Simulation summary

Within PBE0, tetragonal YbBrF in P4/nmm is found to have a unit-cell volume of 133.3 Å³, a number of atoms in the cell of 6 and a volume per atom of 22.22 Å³. monoclinic La2NiSnO6 in P2_1/c was studied in r2SCAN, where its volume of the conventional unit cell equals 258.4 Å³ and its number of formula units Z equals 2. Within MEAM (force field), Ni3Cu4 in C2/m is found to have a cell volume V (14 atoms) of 159.7 Å³. Within r2SCAN, K3OI in Pm-3m is found to have a volume of the conventional unit cell of 148.5 Å³ and a number of atoms in the cell of 5. Within HSE06, monoclinic Ga3In2P4Sb in Cm is found to have a unit-cell volume of 478.6 Å³ and a number of formula units Z of 2. triclinic C18H15ClF3NO in P1 was studied in r2SCAN+D3(BJ), where its unit-cell volume (39 atoms) equals 390.7 Å³. tetragonal MgLu2Zn in P4/mmm was studied in HSE06, where its unit cell volume equals 96.23 Å³, its number of formula units Z equals 1 and its volume per atom equals 24.06 Å³. Zr4C3N in Pm-3m was studied in PBE, where its unit cell volume equals 102.7 Å³ and its number of atoms in the cell equals 8. Pb2NbZrO6 in P4/mmm was studied in SevenNet-l3i5 (machine-learned potential), where its cell volume equals 144.3 Å³ and its number of formula units Z equals 1. Within r2SCAN+rVV10, monoclinic Nb2SeO6 in C2 is found to have a volume of the conventional unit cell of 1948 Å³ and a number of atoms in the cell of 144. Cd2Hg2ZnTe5 in I-4m2 was studied in HSE06, where its volume of the unit cell equals 680.5 Å³ and its number of formula units Z equals 2. cubic Zn3PbTe4 in P-43m was studied in HSE06, where its unit cell volume equals 267.0 Å³ and its number of atoms in the cell equals 8.